Calculated properties

| crystal | symmetry | case | functional | result |
|---|---|---|---|---|
| C9H7NO4Zn | C2/c | F on O's site, site 8f at 0.06 0.1 0.57 | r2SCAN+rVV10 with HSE06 band edges | no. of unpaired electrons for defect charge +1 0.00; no. of unpaired electrons for defect charge 0 1; no. of unpaired electrons for defect charge -1 0.00 |
| Ba₃ZrOs₂O₉ | P6₃/mmc | - | DFT (r2SCAN) | D(EF) with spin-orbit interaction 0.30 per eV per atom |
| BaCaAl₄O₈ | Imm2 | conduction electrons | r2SCAN + SOC | Seebeck coefficient α for a doping density of 1e+18/cm³ at 900 K -526 uV/K; Seebeck coefficient α for a doping density of 1e+19/cm³ at 900 K -329 uV/K; Seebeck coefficient α for a doping density of 1e+20/cm³ at 900 K -149 uV/K |
| PtPdZnGa | P4mm | on the lattice of PtPdAgGa | vdW-DF2 | calculated band-gap energy 0.00 eV |